Computed values

| Crystal | Space group | Functional | Volume [Å³ per atom] |
|---|---|---|---|
| tetragonal Al1 Rh2 Ta1 | #123 | DFT-r2SCAN | 14.4 |